Simulation summary

Formula	Symmetry	Method	Remark	Ratio of bulk to shear moduli (K/G)	Speed of sound (longitudinal) [km/s]	S-wave velocity VS [km/s]	Debye sound velocity vD [km/s]	θ_Debye [K]	κ_min [W/(m K)]	lab value
KSr₃RhO₆	R-3c	r2SCAN meta-GGA	-	1.83	5.39	3.03	3.37	409	1.1	-
Ta₆MnSn₂	P-62m	r2SCAN meta-GGA	metallic, and in good metals electrons carry most of the heat	2.58	4.43	2.24	2.51	285	0.72	-
La5ScMg4	P4/mmm	r2SCAN meta-GGA	metallic, and in good metals electrons carry most of the heat	1.77	3.70	2.10	2.34	220	0.44	-
YMgRu	P-62m	r2SCAN meta-GGA	metallic, and in good metals electrons carry most of the heat	2.30	4.86	2.55	2.85	311	0.74	-
CuGe₂P₃	Imm2	r2SCAN meta-GGA	-	1.55	6.20	3.65	4.05	451	1.1	CuGe2P3 (sphalerite, F-43m): Debye temperature 710 K (calorimetric, high-temperature limit, approximate, from heat capacity at 180-550 K, heat flow calorimetry)
FeTi₆N₄	Cmcm	r2SCAN meta-GGA	metallic, and in good metals electrons carry most of the heat	1.56	9.01	5.29	5.87	789	2.2	-
Ti₆BBi₂	P-62m	r2SCAN meta-GGA	metallic, and in good metals electrons carry most of the heat	1.72	5.25	3.00	3.34	383	0.93	-
La₂NiSn₆	Amm2	r2SCAN meta-GGA	metallic, and in good metals electrons carry most of the heat	1.55	4.10	2.41	2.67	266	0.56	-